Crystal  Space group  Method  Pugh's ratio B/G  Longitudinal speed of sound [km s⁻¹]  Shear sound velocity [km s⁻¹]  Average sound velocity [km s⁻¹]  Debye temp. [K]  Minimum phonon thermal conductivity [W/(m K)]
Ba2EuCl7  P21/c  r²SCAN+rVV10  2.31  3.66  1.92  2.15  211  0.45